First-principles data

| Crystal | Space group | Method | Remark | Result |
|---|---|---|---|---|
| C3H8NO5P | No. 14 | r2SCAN+rVV10 | - | cell volume V (Z = 4) 627.8 Å³; volume per atom 8.720 Å³ |
| Hf4 K1 N9 Ta2 | No. 2 | DFT-r2SCAN | - | cell volume V (Z = 1) 250.1 Å³ |
| Eu2 In1 Nb1 O6 | No. 14 | DFT-r2SCAN | - | cell volume V 265.4 Å³; number of atoms in the cell 20 |
| Mn2 Mo1 O4 | No. 12 | r2SCAN+U | - | cell volume V 175.7 Å³; number of atoms in the cell 14 |
| Mo1 Sn1 V2 Zr2 | No. 63 | DFT-PBE | - | cell volume V (24 atoms) 439.2 Å³ |
| Mn3Ag2 | I4/mmm | optB86b-vdW | doubtful | cell volume V (Z = 2) 140.0 Å³; volume per atom 14.00 Å³ |
| N1 Sc1 Sn1 Zr1 | No. 187 | SevenNet-0 (machine-learned potential) | - | cell volume V 138.7 Å³; number of formula units Z 2 |
| C1 Re2 | No. 194 | HSEsol | - | cell volume V (Z = 2) 67.20 Å³; volume per atom 11.20 Å³ |
| zinc-blende tin carbide | - | DFT-r2SCAN | - | cell volume V (Z = 4) 128.7 Å³ |
| Cs2CoSiO4 | I-4 | DFT-r2SCAN | - | cell volume V (Z = 2) 273.9 Å³ |
| Ge2 La3 N3 O4 | No. 71 | PET-OMAD-S (machine-learned potential) | - | cell volume V 302.2 Å³; number of atoms in the cell 24 |
| vysotskite (palladium(II) sulfide) | - | PET-MAD-S 1.6 (machine-learned potential) | - | cell volume V 277.6 Å³; number of formula units Z 8; volume per atom 17.35 Å³ |
| Sc2 Se4 Sr1 | No. 63 | r2SCAN+rVV10 | - | cell volume V 685.7 Å³; number of atoms in the cell 28 |
| Ru1 Si3 Y3 | No. 12 | DFT-r2SCAN | - | cell volume V 569.0 Å³; number of formula units Z 4; volume per atom 20.32 Å³ |
| Br6 In1 Y1 | No. 5 | SCAN+rVV10 | - | cell volume V (Z = 2) 521.8 Å³; volume per atom 32.61 Å³ |
| N1 Pt2 Re2 | No. 194 | DFT-r2SCAN | - | cell volume V 129.6 Å³; number of formula units Z 2 |
| rock-salt lithium fluoride | - | DFT (LDA) | - | cell volume V 59.43 Å³; number of formula units Z 4 |
| Al1 In7 Sb8 | No. 160 | r2SCAN+rVV10 | - | cell volume V (hexagonal axes) 1629 Å³; number of atoms in the cell 48 |
| Hg3 Rb2 Te4 | No. 60 | r2SCAN+rVV10 | - | cell volume V 1283 Å³; number of formula units Z 4 |
| Al1 As1 P1 Tl1 | No. 25 | PET-OMat-S+D3(BJ) (machine-learned potential) | - | cell volume V (8 atoms) 199.3 Å³; volume per atom 24.91 Å³ |
| Pd7 Te1 | No. 225 | PET-MAD-S 1.6 (machine-learned potential) | - | cell volume V 501.7 Å³; number of atoms in the cell 32 |
| H3 I6 Sc2 Y1 | No. 8 | PET-OMat-S+D3(BJ) (machine-learned potential) | - | cell volume V 572.0 Å³; number of atoms in the cell 24; volume per atom 23.83 Å³ |
| hcp scandium | No. 194 | r2SCAN0 | - | cell volume V (2 atoms) 50.18 Å³ |
| Ag1 Cu2 O4 | No. 74 | PET-OMat-S (machine-learned potential) | - | cell volume V (28 atoms) 368.7 Å³ |